Calculated properties

Formula & Symmetry & Theory & Energy released on N$_2$ uptake [eV per molecule] & Relative mass taken up as N$_2$ in the first step [%] \\
\hline
LiPt$_2$Al & #4 & r²SCAN & 1.68 & 3.3 \\